| Crystal | Space group | Case | Theory | Remark | Result |
|---|---|---|---|---|---|
| Y$_{7}$In | #225 | - | r2SCAN meta-GGA | - | formation energy -0.07 eV/atom |
| Zr$_{2}$Zn$_{2}$Ga | #127 | - | r2SCAN meta-GGA | - | reflectance (450 nm) 50 %; reflectance (550 nm) 54 %; reflectance (633 nm) 53 %; reflectance (650 nm) 54 % |
| W$_{7}$Cr$_{6}$ | #166 | - | MACE-MPA-0 (machine-learned potential) | without LO-TO splitting | highest zone-center phonon 237 cm-1 |
| PtAg$_{6}$ | #166 | - | r2SCAN meta-GGA | - | states at Fermi level with spin-orbit coupling 0.26 per eV per atom |
| Ta3Ti3Ge2 | R-3 | 2 + 2 superlattice | DFT (PBEsol) | - | density of states within about 0.4 eV of the Fermi level 1.197 states/eV per atom |
| ScHfCo$_{2}$ | #123 | - | r2SCAN meta-GGA | - | mean Bader charge (Sc) 1.47 e; mean Bader charge (Hf) 1.31 e; mean Bader charge (Co) -1.39 e |
| SrHfO$_{3}$ (010) [Pnma]/GeTe (100) [Fm$\bar{3}$m] heterointerface | - | - | r2SCAN+rVV10 with HSE06 band edges | - | valence offset (film less substrate) -3.69 eV; conduction offset (film less substrate) 1.77 eV |
| Y$_{2}$CSe | #194 | $\mathrm{Cl_{Se}}$ center, 1 in 8 | vdW-DF3-opt1 | doubtful: it includes the strain energy of another functional's geometry | substitution energy -0.67 eV |
| SrIrB | Cmce | - | r2SCAN meta-GGA | - | calculated band gap 0.00 eV |
| Na4LiPu3O12 | Im-3m | - | r2SCAN meta-GGA | - | net spin moment (with spin-orbit coupling) 2.80 μB per formula unit |
| 2D heterostructure Bi$_{2}$Te$_{3}$/SnSe$_{2}$ | - | - | r2SCAN+rVV10 with HSE06 band edges | - | electron barrier from the lower sheet into the upper -0.0616 eV |
| Mg5NiPt4 | P4/mmm | - | r2SCAN meta-GGA | - | colour CIELAB (L*) 82; colour CIELAB (a*) 2; colour CIELAB (b*) 1; colour CIELAB (C*) 2 |